BaLa$_{2}$Co in R$\bar{3}$m, no. 166
functional: PET-OMat-S (machine-learned potential)
unit cell volume (hexagonal axes): 451.2 Å³
number of atoms in the cell: 12

Na2LuScSeS3 in Pm
functional: r2SCAN+SOC
cell volume (Z = 1): 172.4 Å³

Ti$_{2}$ZrSnS$_{8}$ in Cm, no. 8
functional: HSE06+D3(BJ)
cell volume V (24 atoms): 482.1 Å³

AlBNAs in P$\bar{6}$m2, no. 187
functional: PBE+D3
unit cell volume (Z = 1): 62.80 Å³